DFT results

According to HSE, a calcium substitutional on potassium in K₂Na₂ThO₄ (No. 12) (1 in 6) has a computed widest band gap in the vicinity of the Fermi level of 2.295 eV, a computed ε(lowest unoccupied) − ε(highest occupied) of 0.336 eV, a M_tot per cell of 1 Bohr magnetons and a largest local spin magnetic moment μ_spin of 0.024 Bohr magnetons. According to r²SCAN, Zr3NbPd2 (P4/mmm) has a ħω_p of 4.21 eV, a Fermi-surface rms average of v_F of 3.75 ×10⁵ m/s, an interconnect figure of merit ρλ of 11.3 ×10⁻¹⁶ Ω m², a min. plasma freq. of 3.52 eV, a maximum Drude plasma frequency of 4.51 eV and a best-axis ρλ of 9.68 ×10⁻¹⁶ Ω m². At the r2SCAN+rVV10 with HSE06 band edges level, Cr on Sb's site in Ag3SbSe4 (Pmn21) shows a zero-phonon line (ZPL) for hole capture at q = -1 of 0.58 eV, a Franck-Condon shift d_FC for capture of a hole by a center of charge -1 of 0.07 eV, a PL band maximum ħω_max for radiative capture of a VBM hole in charge state -1 of 0.51 eV and a PL band width W(300 K) for hole capture by the -1 state of 0.14 eV. At the r2SCAN+U level, Fe₂GeO₄ (No. 88) (at 600 K) shows a cutoff frequency for 50% of the phonon heat transport in 100 nm grains of 105 cm-1 and a cutoff frequency for 90% of the phonon heat transport in 100 nm grains of 235 cm-1. At the HSE level, Sr₄MnN₄ (No. 62) shows a maximum absolute site-projected moment within Mn spheres of 0.86 Bohr magnetons. According to r²SCAN, LaAl₂Ge₂ (No. 139) has a first-neighbor distance r(Al–Ge) of 2.58 angstrom and a first-neighbor distance r(La–Ge) of 3.26 angstrom. At the r2SCAN+rVV10 level, Tl3Er2YSe6 (C2/m) shows a principal EFG component V_zz at the Y site of 0.94 ×10²¹ V/m² and an EFG asymmetry parameter η at the Y site of 0.21. At the GGA-PBEsol level, vacancy-ordered double perovskite Cs₂PtI₆ shows a lowest zone-center optical phonon frequency (negative if imaginary) of 23.70 cm-1.